Simulation summary

tetragonal perovskite KNbO3 (uniaxially strained by -4.5% along [001], zero transverse strain) was studied in PBEsol (remark: doubtful: two programs disagree under PBEsol), where its lowest ω_opt(Γ) (< 0 if imaginary) equals -195.1 cm⁻¹.
Within TM, ordered HgS0.2Se0.8 in I4/mmm, #139 is found to have an E_f of -0.08 eV/atom.
Within WC, La2Ni4CoSi3 in P-4m2 is found to have a density of states within about 0.2 eV of the Fermi energy of 0.896 states/eV per atom, a spin polarisation in the vicinity of the Fermi level of -22.27 % and a maximum local spin moment of 1.666 Bohr magnetons.
Within r2SCAN+rVV10 with HSE06 band edges, an oxygen dopant on a sulfur site in Ta2Sb2S7 in Imm2, #44 (4d (0, 0.11, 0.85), growth limit minimizing the defect's ΔHf) is found to have a defect formation energy E^f for a mid-gap Fermi level of 0.85 eV.
Within r2SCAN+rVV10 with HSE06 band edges, I4/m Hf5Te4(100) on P4mm PbTiO3(100) (remark: this method failed a lab check: a barrier's change between two metals on one substrate) is found to have a Schottky barrier to the conduction band of 0.33 eV and a Schottky barrier to the valence band of 2.53 eV.
Pt2GaSn in P-6m2, #187 was studied in r2SCAN, where its number of electrons in occupied 5d states per Pt atom equals 9.0, its centre of gravity of the occupied Pt 5d states with respect to the Fermi energy equals -3.80 eV, its number of electrons in occupied 4s states per Ga atom equals 1.3, its centre of gravity of the occupied Ga 4s states with respect to the Fermi energy equals -6.55 eV, its number of electrons in occupied 4p states per Ga atom equals 2.0 and its centre of gravity of the occupied Ga 4p states with respect to the Fermi energy equals -3.83 eV.
A bismuth vacancy in Bi3SbTe6 in R-3m, #166 (at the chemical potential limit most favorable to the defect) was studied in r2SCAN+rVV10 with HSE06 band edges, where its energy of formation for net charge +3 with the electron chemical potential at the VBM equals 1.58 eV, its energy of formation for net charge +2 with the electron chemical potential at the VBM equals 1.37 eV, its energy of formation for net charge +1 with the electron chemical potential at the VBM equals 1.07 eV, its energy of formation for net charge 0 with the electron chemical potential at the VBM equals 1.69 eV and its energy of formation for net charge -3 with the electron chemical potential at the VBM equals 1.78 eV.
Holes in Hf2Pt2AlSb in I-42d, #122 was studied in r2SCAN+SOC (remark: The undoped crystal's own electrons and holes change the coefficient by 10 μV/K or more up to 10¹⁸ per cm³ at 900 K, and the second set's often at heavier doping and lower temperature too. Those values hang on the gap, and on giving electrons and holes the same relaxation time. HSE06 gives these bands a gap of 1.24 eV), where its thermopower at 600 K for a doping level of 1e+18 cm⁻³ equals 668 uV/K, its thermopower at 600 K for a doping level of 1e+19 cm⁻³ equals 470 uV/K, its thermopower at 600 K for a doping level of 1e+20 cm⁻³ equals 275 uV/K and its thermopower at 600 K for a doping level of 1e+21 cm⁻³ equals 102 uV/K.
Within r2SCAN+rVV10, a SiO2(100) [I-42d]/hexagonal WC(11-20) stack (remark: this method missed its lab check) is found to have a total (electronic + ionic) dielectric constant of the film's bulk phase along the interface normal of 3.75 and a high-frequency relative permittivity ε∞ of the film's bulk crystal along the interface normal of 2.20.
Cs2TlIn3I6 in C2/m, #12 was studied in r2SCAN+rVV10, where its E_f equals -0.93 eV/atom.
Within r2SCAN, Y2Au4In3 in P-3m1, #164 is found to have a density of states at the Fermi level with spin-orbit coupling of 0.37 per eV per atom.
Within r2SCAN, Mg8CuAs6 in P31m, #157 is found to have a calculated density of 3.82 g/cm³, an energy above the convex hull of competing phases of 73 meV/atom, a cohesive energy (E_coh) of 2.96 eV/atom and a density of states at the Fermi energy of 0.33 per eV per atom.
Bi2Se2IBr in P3m1, #156 was studied in r2SCAN+rVV10, where its principal EFG component Vzz at the I site equals 18.7 ×10²¹ V/m², its I quadrupolar asymmetry parameter ηQ equals 0.00, its magnitude of e²qQ/h at the I site equals 311 MHz, its frequency of the uppermost I NQR line equals 93.4 MHz, its principal EFG component Vzz at the Br site equals 5.78 ×10²¹ V/m² and its Br quadrupolar asymmetry parameter ηQ equals 0.00.
Ca2CoTiO6 in P2_1/c, #14 was studied in r2SCAN+U, where its average on-site plus induced spin moment μs per Co equals 1 Bohr magnetons.
Within r2SCAN+rVV10 with HSE06 band edges, Fm-3m YSb(100) on F-43m LiZnN(100) (remark: this method failed a lab check: a barrier's change between two metals on one substrate) is found to have a Schottky barrier to the conduction band of 1.15 eV and a Schottky barrier to the valence band of 0.75 eV.
Within r2SCAN+rVV10, SnSbSe2Br in P2_1/m, #11 is found to have a principal EFG component Vzz at the Br site of -21.2 ×10²¹ V/m², a Br quadrupolar asymmetry parameter ηQ of 0.09, a magnitude of e²qQ/h at the Br site of 158 MHz and a frequency of the uppermost Br NQR line of 79.3 MHz.
Within r2SCAN+U, Sr2Mn3O8 in C2/m, #12 is found to have a stiffness coefficient c44 of 75.0 GPa, a stiffness coefficient c55 of 74.2 GPa, a stiffness coefficient c66 of 23.7 GPa, a stiffness coefficient c15 of 2.1 GPa, a stiffness coefficient c25 of 3.3 GPa and a stiffness coefficient c35 of -7.2 GPa.
Within r2SCAN, Pb5HgTe6 in C2/m, #12 is found to have an E_f of -0.41 eV/atom.
Within r2SCAN, Cu2(AsO4)Cl in P21/m is found to have a magnetic moment of 0.00 μB per atom.
Rb2AgF3 in C2/c was studied in r2SCAN, where its convex hull distance ΔE_hull equals 51 meV/atom, its cohesive energy (E_coh) equals 3.43 eV/atom and its calculated density equals 4.29 g/cm³.
Within r2SCAN, SrYNi2In4 in Amm2 is found to have a hyperbolic window width of 0.00 eV and an absorptive part ε2 of the interband dielectric function averaged from 800 to 2500 nm of 31.
Within B3LYP, sillenite Bi12TiO20 is found to have a calculated minimum direct band gap of 4.38 eV.
Within r2SCAN, Ca6Ag16P in Im-3m, #229 is found to have an average volume per atom of 21.4 A^3/atom.
Within r2SCAN, Nb12RhSn3 in Pmmm, #47 is found to have a lightness (L*) of 83, a CIELAB red-green coordinate a* of 0.00, a CIELAB b* (+ yellow, − blue) of 5 and a chroma (C*ab) of 5.